DFT results

Bi4As2Se3S [Cm]
functional: PBEsol0
excess enthalpy over a mechanical mixture of C2/m Bi2AsS2 and C2/m Bi2AsSe2: 1.273 meV atom⁻¹